Simulation summary

rhombohedral Sr2Ca4OF10 in #166, ion: Mn2+ by r²SCAN+U, scaled to measurement → Mn²⁺ emission energy (r2SCAN+U) 2.41 eV
cubic ordered Mg0.75Zn0.25O in #221 by r²SCAN+U, scaled to measurement → Mn²⁺ emission energy (r2SCAN+U) 1.66 eV
MgBeAlF7 in Cmce by r²SCAN+U, scaled to measurement → Mn²⁺ emission energy (r2SCAN+U) 2.19 eV